DFT-PBEsol predicts that Hf₄Ni₂AsP in P1̄ has a unit cell volume of 260.0 Å³ and a number of atoms in the cell of 16.
DFT (r2SCAN) predicts that In₂CdTe₂ in P2₁/m has a unit cell volume of 313.7 Å³ and a number of formula units Z of 2.